Simulation summary

With r²SCAN+U, we obtain for K$_{4}$MnMo$_{4}$O$_{15}$ (P$\bar{3}$, #147) an isochoric heat capacity (50 K) of 120 J/(mol K), an isochoric heat capacity (100 K) of 257 J/(mol K), an isochoric heat capacity (200 K) of 396 J/(mol K), an isochoric heat capacity (298 K) of 463 J/(mol K), an isochoric heat capacity (600 K) of 550 J/(mol K) and an isochoric heat capacity (1000 K) of 578 J/(mol K).